First-principles data

When Y6In3Al (space group P21/m) is calculated with r2SCAN, the heat of formation is -0.46 eV atom⁻¹.
We ran rMS-RPBEl on Rh7In3 (space group C2/m) (remark: doubtful: it includes the strain energy of another functional's geometry) and found that its heat of formation is -0.16 eV atom⁻¹.
We ran r2SCAN on Sr4GeN4 (space group P21/c) and found that its heat of formation is -0.79 eV atom⁻¹.
When ZnTe (space group P63/mmc) is calculated with rSCAN, the heat of formation is -0.20 eV atom⁻¹. When ZnTe (zincblende (B3), F-43m) is measured, the formation enthalpy is -0.624 eV/atom (298 K).
When Ti2TaB6 (space group P6/mmm) is calculated with r2SCAN, the heat of formation is -1.01 eV atom⁻¹.
We ran r2SCAN+rVV10 on Rb2LiScCl6 (space group Fm-3m) and found that its heat of formation is -2.43 eV atom⁻¹.
When RbAgSnBi2 (space group I4mm) is calculated with r2SCAN+rVV10, the heat of formation is -0.20 eV atom⁻¹.
We ran rev-vdW-DF2 on W6SeS3 (space group Amm2) (remark: doubtful: it includes the strain energy of another functional's geometry) and found that its heat of formation is -0.05 eV atom⁻¹.
When Y2LuZn6Al6 (space group Fmmm) is calculated with PBEsol, the heat of formation is -0.40 eV atom⁻¹.
When Rb3Ca2PaSe6 (space group C2/m) is calculated with r2SCAN+rVV10, the heat of formation is -1.86 eV atom⁻¹.
When PbY4N3 (space group P63/mmc) is calculated with r2SCAN, the heat of formation is -1.63 eV atom⁻¹.
We ran r2SCAN on HfTi4N4 (space group I4/m) and found that its heat of formation is -1.76 eV atom⁻¹.
We ran r2SCAN on Ba3MoO6 (space group C2/m) and found that its heat of formation is -2.78 eV atom⁻¹.
When Ca2Ni6GeC (space group R-3m) is calculated with r2SCAN, the heat of formation is -0.26 eV atom⁻¹.
We ran r2SCAN on CuHfF6 (space group R-3) (remark: doubtful: it includes the strain energy of another functional's geometry) and found that its heat of formation is -3.14 eV atom⁻¹.
When Rb3Y3NpO8 (space group R-3m) is calculated with r2SCAN, the heat of formation is -3.07 eV atom⁻¹.
We ran PBEsol on W2MoN3 (space group P-6m2) and found that its heat of formation is -0.39 eV atom⁻¹.
We ran r2SCAN+D3 on SrHI3O9 (space group P21/c) and found that its heat of formation is -0.95 eV atom⁻¹.
We ran HSE06 on Sc2OSe2 (space group C2/m) and found that its heat of formation is -2.50 eV atom⁻¹.
When CuSnSbS4 (space group Imma) is calculated with r2SCAN, the heat of formation is -0.34 eV atom⁻¹.
When TaNb2W5 (space group Cmcm) is calculated with PET-OMat-S (machine-learned potential), the heat of formation is -0.06 eV atom⁻¹.
We ran r2SCAN on Mo2Ni (space group I4/mcm) and found that its heat of formation is 0.10 eV atom⁻¹.
When Sn2Ge7Si3 (space group P3m1) is calculated with r2SCAN+SOC, the heat of formation is 0.09 eV atom⁻¹.
When WFe3Pt12 (space group P4/mmm) is calculated with r2SCAN, the heat of formation is -0.28 eV atom⁻¹.
When MnSnS4 (space group P2/m) (spins ferromagnetic) is calculated with RPA@PBEsol (remark: doubtful: it includes the strain energy of another functional's geometry), the heat of formation is -0.63 eV atom⁻¹.
We ran r2SCAN on Sc2B4O9 (space group Pc) (nonmagnetic calculation) and found that its heat of formation is -2.93 eV atom⁻¹.
When cubic elpasolite Cs2KMnF6 is calculated with BEEF-vdW, the heat of formation is -2.89 eV atom⁻¹.
When La5InS4 (space group I4/m) is calculated with PBEsol, the heat of formation is -1.81 eV atom⁻¹.
We ran r2SCAN+SOC on SrZn2Bi2 (space group P-3m1) and found that its heat of formation is -0.39 eV atom⁻¹.
We ran r2SCAN+rVV10 on ZrTi2O6 (space group P1) and found that its heat of formation is -3.49 eV atom⁻¹.
When Zn4Pd6SnPb (space group C2/m) is calculated with PBEsol, the heat of formation is -0.43 eV atom⁻¹.
We ran r2SCAN on Sc5GaSi2 (space group I4/mcm) and found that its heat of formation is -0.71 eV atom⁻¹.